Computed values

Compound  Space group  Method  Result
RTP (RbTiO(PO₄))  -  r2SCAN  average QTAIM charge of Rb 0.89 e; average QTAIM charge of Ti 2.39 e; average QTAIM charge of P 3.88 e; average QTAIM charge of O -1.43 e
Li2NpPuF8  I-4  r2SCAN+U  average QTAIM charge of Li 0.92 e; average QTAIM charge of Np 2.38 e; average QTAIM charge of Pu 2.35 e; average QTAIM charge of F -0.82 e
IrInSn  F4̄3m, cubic  r2SCAN  average QTAIM charge of Ir -1.39 e; average QTAIM charge of In 0.73 e; average QTAIM charge of Sn 0.66 e
BaB₂S₄  Cc, monoclinic  r2SCAN  average QTAIM charge of Ba 1.56 e; average QTAIM charge of B 1.70 e; average QTAIM charge of S -1.24 e